First-principles data

## orthorhombic Co5NiAl6 in #65
GGA-PBEsol results
mean atomic volume: 11.3 A^3/atom